DFT results

Q: What does r2SCAN give for Ir7La3Ni2 [R-3m]?
A: The nearest neighbours (Ni–Ir) is 2.52 Å, the nearest neighbours (Ir–Ir) is 2.67 Å, the nearest neighbours (La–Ni) is 3.09 Å and the nearest neighbours (La–Ir) is 3.11 Å.